Calculated properties

PBE0 run on RbTeF5 [I4mm, tetragonal] finished: conventional cell volume = 422.7 Å³, number of formula units Z = 2
GFN1-xTB (tight binding) run on GeSi3 [P3m1, trigonal] finished: conventional cell volume = 90.23 Å³, number of formula units Z = 1, volume per atom = 22.56 Å³
HSE06 run on Cs3LaSc2S6 [Cm, monoclinic] finished: conventional cell volume (24 atoms) = 675.4 Å³, volume per atom = 28.14 Å³
r²SCAN+U run on Ni9O13 [C2/m, monoclinic] finished: conventional cell volume (Z = 4) = 884.4 Å³, volume per atom = 10.05 Å³
r²SCAN+U run on quadruple perovskite YCu3Cr4O12 finished: conventional cell volume = 382.8 Å³, number of atoms in the cell = 40
PET-OMat-S (machine-learned potential) run on Fe3CoB4 [Pm, monoclinic] finished: conventional cell volume = 63.28 Å³, number of atoms in the cell = 8
r²SCAN run on BaZn2Si2O7 [Cmcm] finished: conventional cell volume (48 atoms) = 673.9 Å³
r²SCAN+U run on Li3TiV4O8 [C2/m, monoclinic] finished: conventional cell volume = 296.0 Å³, number of atoms in the cell = 32
PBE run on In3Ga3Al2N8 [Cm] finished: conventional cell volume = 416.5 Å³, number of formula units Z = 2, volume per atom = 13.02 Å³
PBE+U run on HfTiO4 [P2/c] finished: conventional cell volume (12 atoms) = 158.2 Å³
PBEsol run on Ti2Al [P63/mmc, hexagonal] finished: conventional cell volume = 96.56 Å³, number of formula units Z = 2
LDA run on Al4N3P [Cm, monoclinic] finished: conventional cell volume (Z = 2) = 197.9 Å³